compound  symmetry  theory  volume of the unit cell [Å³]  number of formula units Z
KNaTa2S6  P4/mmm  PET-OMat-S (machine-learned potential)  227.9  1